DFT results

Compound & Space group & Theory & Result \\
\hline
Ag₂BaSSe₃Si & P1, no. 1 & r2SCAN+rVV10 & C24 -4.5 GPa; C25 5.2 GPa; C26 -7.9 GPa; C34 -6.2 GPa; C35 8.9 GPa; C36 -2.7 GPa \\
GeAsSe & C2/m & r2SCAN+rVV10 & C46 -4.2 GPa \\
CaYCu4 & Imm2 & DFT-r2SCAN & C11 122 GPa; C12 57.1 GPa; C13 76.1 GPa; C22 92.3 GPa; C23 47.2 GPa; C33 113 GPa \\
BiLa₆Mg₂₃ & Fm3̄m, no. 225 & DFT-r2SCAN & C11 61.5 GPa; C12 28.3 GPa; C44 28.7 GPa \\
Cu2HfSe2S & C2/m & DFT-r2SCAN & C46 1.7 GPa \\
C₁₀H₁₂I₄N₂Pb & P2₁/c, no. 14 & r2SCAN+rVV10 & C44 8.5 GPa; C55 5.3 GPa; C66 5.3 GPa; C15 2.2 GPa; C25 -0.6 GPa; C35 -0.2 GPa \\
KH2PO4 & P21/c & DFT-r2SCAN & C11 44.8 GPa; C12 20.2 GPa; C13 24.8 GPa; C22 69.7 GPa; C23 1.9 GPa; C33 38.0 GPa \\
Mg₂Rh₃Zr₂ & R3̄m, no. 166 & DFT-r2SCAN & C11 200 GPa; C12 88.5 GPa; C13 72.7 GPa; C33 152 GPa; C44 39.3 GPa; C14 18.7 GPa \\
CoMgMnO₄ & P2/m, no. 10 & r2SCAN+U & C44 83.1 GPa; C55 71.2 GPa; C66 64.2 GPa; C15 -0.5 GPa; C25 -3.2 GPa; C35 -16.8 GPa \\
olivine Lu₂S₄Zn & - & DFT-r2SCAN & C11 112 GPa; C12 50.1 GPa; C13 52.6 GPa; C22 117 GPa; C23 51.2 GPa; C33 134 GPa \\
NiPdTe₄ & P2/m, no. 10 & r2SCAN+rVV10 & C44 46.4 GPa; C55 21.2 GPa; C66 23.7 GPa; C15 -3.2 GPa; C25 -11.3 GPa; C35 6.4 GPa \\
C₂H₆NaO₃PSe & P2₁/c, no. 14 & r2SCAN+rVV10 & C11 24.5 GPa; C12 10.6 GPa; C13 7.5 GPa; C22 13.6 GPa; C23 0.2 GPa; C33 27.4 GPa \\
AuPtTe₄ & C2/m, no. 12 & r2SCAN+rVV10 & C46 4.6 GPa \\
Ba(SCN)Cl & P21/m & DFT-r2SCAN & C11 74.1 GPa; C12 23.6 GPa; C13 21.1 GPa; C22 46.9 GPa; C23 21.7 GPa; C33 30.7 GPa \\
MoO₇SeZn₂ & P2₁, no. 4 & DFT-r2SCAN & C44 27.0 GPa; C55 18.9 GPa; C66 27.5 GPa; C15 1.3 GPa; C25 3.1 GPa; C35 9.3 GPa \\
fluorite AmO₂ & - & DFT-r2SCAN & C11 348 GPa; C12 114 GPa; C44 49.0 GPa \\
LaP₂PdRh & P4/nmm, no. 129 & DFT-r2SCAN & C11 209 GPa; C12 103 GPa; C13 111 GPa; C33 219 GPa; C44 73.6 GPa; C66 54.9 GPa \\
AgF₃Zn & R3̄, no. 148 & DFT-r2SCAN & C15 4.0 GPa \\
AlMn₂Pd₃ & P2/m, no. 10 & DFT-r2SCAN & C44 71.6 GPa; C55 21.9 GPa; C66 78.8 GPa; C15 -13.4 GPa; C25 18.2 GPa; C35 16.3 GPa \\
SrCaMgGa & F-43m & DFT-r2SCAN & C11 43.2 GPa; C12 22.7 GPa; C44 29.3 GPa \\
Al₂Cu₃PdZr₂ & P3m1, no. 156 & DFT-r2SCAN & C11 240 GPa; C12 98.8 GPa; C13 88.9 GPa; C33 250 GPa; C44 64.6 GPa; C14 -5.5 GPa \\
Fe₃GaPt₄ & Pmmm, no. 47 & DFT-r2SCAN & C44 122 GPa; C55 58.2 GPa; C66 73.8 GPa \\
H₈IrO₈Sr₂ & P2₁/c, no. 14 & DFT-r2SCAN & C44 36.1 GPa; C55 28.7 GPa; C66 31.1 GPa; C15 0.5 GPa; C25 4.1 GPa; C35 7.3 GPa \\
Mg₂Pt₂Y & I4/mmm, no. 139 & DFT-r2SCAN & C11 117 GPa; C12 85.0 GPa; C13 82.1 GPa; C33 173 GPa; C44 14.5 GPa; C66 40.1 GPa \\